hexagonal SrNi₂Ir₃ in #191 by PBEsol → K0 201 GPa
orthorhombic BiCuTeSe in #62, temperature: 300 by Boltzmann equation in PET-MAD, on a structure that the potential relaxed and DFT didn't → average lattice thermal conductivity at room temperature from the Boltzmann transport equation with a machine-learned potential 1.42 W/m-K, lattice thermal conductivity (LTC) along the highest-LTC direction, MLFF-based BTE, 300 K 1.96 W/m-K, lowest directional lattice thermal conductivity at room temperature from the Boltzmann transport equation with a machine-learning interatomic potential 0.80 W/m-K, κL,max/κL,min at room temperature (MLIP, BTE) 2.44, isotopically pure mean κL at room temperature (MLIP, BTE) 1.42 W/m-K, average phonon linewidth-to-frequency ratio at room temperature from the Boltzmann transport equation with a machine-learned interatomic potential 4.21 %
RbAs4O6I in P6/mmm by r²SCAN+rVV10 → EFG Vzz (I) 4.00 ×10²¹ V/m², I quadrupolar asymmetry parameter ηQ 0.00, magnitude of the I quadrupole coupling constant 66.6 MHz, highest NQR transition frequency for I 20.0 MHz
Ba3(CO3)Cl4 in Pnma by r²SCAN → K0 35 GPa
monoclinic C₁₅H₁₈O₂S in #4 by r²SCAN+rVV10 → mean C Bader volume 10.0 Å³, mean H Bader volume 6.5 Å³, mean O Bader volume 15.3 Å³, mean S Bader volume 25.5 Å³
tetragonal Mn₂Co₂Ir₂GaSi in #115 by r²SCAN → K0 222 GPa
orthorhombic ZrPd₂Cu in #59 by r²SCAN → Zr 4d orbital occupancy per atom 3.0, Zr 4d-band center vs. EF (occupied states) -2.80 eV, Pd 4d orbital occupancy per atom 9.3, Pd 4d-band center vs. EF (occupied states) -3.48 eV, Cu 3d orbital occupancy per atom 9.7, Cu 3d-band center vs. EF (occupied states) -2.97 eV
rock salt ytterbium(II) selenide in #225 by r²SCAN+rVV10 → L* value 47, a* value 6, CIELAB yellow-blue coordinate b* 0.00, C* (CIELAB color) 6
monoclinic ZrSeS₂ in #11 by optB86b-vdW → volume per atom 22 A^3/atom
monoclinic Hf₂Te₁₁ in #12, scheme: MBD-FI, parts: layers by HSE06 without dispersion (on r²SCAN+D4's structures) → HSE06 exfoliation energy without dispersion correction 0.1 meV Å⁻²
cubic Mn₂TaAl in #225, double counting: fixed, bands: r2scan, kelvin: 600 by r²SCAN+DMFT at 600 K with a fixed double counting → DMFT magnetic-ion character of the band-edge states (lesser of the two edge values, 0 if there is no gap or a broad band defines it) 0.00 %
β-GaO(OH) in Pmn21 by r²SCAN → bulk modulus divided by modulus of rigidity 1.52, longitudinal sound velocity 7.30 km s⁻¹, speed of sound (transverse waves) 4.32 km s⁻¹, mean sound speed 4.79 km s⁻¹, θ_Debye 716 K, κL,min 2.2 W/m-K
24R-carborundum, Al_C defect, 3a site (0, 0, 0.24), most favorable growth conditions for the defect by r²SCAN with HSE06 band edges (remark: further charges may be stable) → E_f(q = +3, EF = E_VBM) 4.14 eV, E_f(q = +2, EF = E_VBM) 4.96 eV, E_f(q = +1, EF = E_VBM) 5.87 eV, E_f(q = 0, EF = E_VBM) 7.26 eV, E_f(q = -1, EF = E_VBM) 9.52 eV
Nb2SeS in Cm, +1% biaxial strain in the (001) plane by r²SCAN → volume per atom 17 A^3/atom
rhombohedral sodium hexafluoroarsenate(V) (NaAsF₆) in #148 by r²SCAN+rVV10 → shear modulus G 13 GPa, tensile modulus 31 GPa
YNaGe2S4 in P2/m by SCAN+rVV10 → computed minimum direct energy gap 1.423 eV